DFT (LDA) predicts that WSTe (space group P63mc) has a volume of the conventional unit cell of 121.4 Å³ and a number of atoms in the cell of 6.